Calculated properties

Calculations on Mg2LaY3 (P4/mmm) with r2SCAN+SOC yield a unit cell volume (Z = 1) of 182.3 Å³.

Calculations on MnNi4Al6 (Immm) with DFT-r2SCAN yield a unit cell volume (Z = 2) of 281.8 Å³.

Calculations on CsYCoS3 (Cmcm) with r2SCAN+rVV10 yield a unit cell volume (Z = 4) of 631.4 Å³.

Calculations on Zr2Pd2InBi (I-42d) with DFT-r2SCAN yield a cell volume (Z = 4) of 529.4 Å³ and a volume per atom of 22.06 Å³.

Calculations on germanium (Ge) with DFT-r2SCAN yield a unit-cell volume (8 atoms) of 183.2 Å³ and a volume per atom of 22.91 Å³.

Calculations on HgSc4P4Te (R3m) with DFT-HSE06 yield a cell volume (hexagonal axes, 30 atoms) of 612.6 Å³.

Calculations on In2BAlSbAs3 (Cm) with MACE-MPA-0 (machine-learned potential) yield a cell volume V of 405.7 Å³ and a number of formula units Z of 2.

Calculations on ZnAlBO4 (I-4) with DFT-PBEsol yield a unit cell volume (14 atoms) of 141.6 Å³ and a volume per atom of 10.12 Å³.

Calculations on anticotunnite lithium oxide with PET-OMAD-S (machine-learned potential) yield a unit-cell volume of 91.15 Å³ and a number of atoms in the cell of 12.

Calculations on VHfNbC3 (P3m1) with DFT-r2SCAN yield a volume of the conventional unit cell of 65.19 Å³ and a number of formula units Z of 1.

With PBE+D3, we obtain for KMgBi (P4/nmm) a unit cell volume (6 atoms) of 201.0 Å³.

Calculations on Sr2ScNbO6 (Fm-3m) with DFT-r2SCAN yield a unit cell volume of 532.6 Å³, a number of formula units Z of 4 and a volume per atom of 13.31 Å³.

With r2SCAN+rVV10, we obtain for Na2LiAlF6 (I4122) a unit-cell volume of 1829 Å³ and a number of formula units Z of 16.

With PBE+D3(BJ), we obtain for Zr2Se3Te (P-3m1) (remark: doubtful) a cell volume of 302.9 Å³, a number of formula units Z of 2 and a volume per atom of 25.24 Å³.

Calculations on In2Ga4PSb5 (Pm) with DFT (LDA) yield a volume of the unit cell of 338.3 Å³ and a number of atoms in the cell of 12.

With r2SCAN+rVV10, we obtain for Bi3In2Se7I (Pnma) a cell volume V of 1505 Å³ and a number of formula units Z of 4.

With DFT-r2SCAN, we obtain for FePt5Ni6 (Immm) a unit cell volume (24 atoms) of 308.5 Å³.

With DFT-PBE, we obtain for ZrSiCSn (P3m1) a cell volume of 77.03 Å³ and a number of formula units Z of 1.

Calculations on BaO4 (P2/m) with r2SCAN+D3(BJ) yield a unit cell volume (5 atoms) of 76.21 Å³ and a volume per atom of 15.24 Å³.

With MACE-MPA-0 (machine-learned potential), we obtain for Ta2Nb4C3 (Cm) a cell volume V (Z = 2) of 251.4 Å³.

Calculations on CuMnMoO5 (C2/c) with r2SCAN+U yield a cell volume of 418.6 Å³, a number of atoms in the cell of 32 and a volume per atom of 13.08 Å³.

Calculations on Sc2AlSi2 (Immm) with DFT-PBEsol yield a unit cell volume (Z = 2) of 171.7 Å³ and a volume per atom of 17.17 Å³.

Calculations on RbIn4I5 (I4/m) with SevenNet-l3i5 (machine-learned potential) yield a unit cell volume (Z = 2) of 901.2 Å³.

With r2SCAN+rVV10, we obtain for GaBAs2 (I-42d) a unit cell volume (Z = 4) of 281.1 Å³ and a volume per atom of 17.57 Å³.

With PET-OMAD-S (machine-learned potential), we obtain for Cd3Se2Te (P3m1) a cell volume V (12 atoms) of 361.4 Å³.

With r2SCAN+D3(BJ), we obtain for BiSbSSe2 (C2/m) a unit-cell volume of 542.2 Å³ and a number of formula units Z of 4.

With r2SCAN+rVV10, we obtain for orthorhombic lithium magnesium nitride a unit cell volume (Z = 4) of 123.1 Å³.

With DFT-PBEsol, we obtain for GaAlSb2 (P3m1) a unit-cell volume of 346.1 Å³ and a number of formula units Z of 3.

Calculations on WRuCoIr (Pmmm) with DFT-PBEsol yield a unit cell volume of 52.83 Å³ and a number of atoms in the cell of 4.

With PET-OMat-S (machine-learned potential), we obtain for AgAl (R-3m) a conventional cell volume (hexagonal axes, 12 atoms) of 204.7 Å³ and a volume per atom of 17.06 Å³.

Calculations on Ni3Ag2In (C2) with optPBE-vdW yield a cell volume (Z = 2) of 179.1 Å³.

With DFT-PBE, we obtain for Sr2TiSnO6 (P4/mmm) a volume of the unit cell of 130.4 Å³ and a number of formula units Z of 1.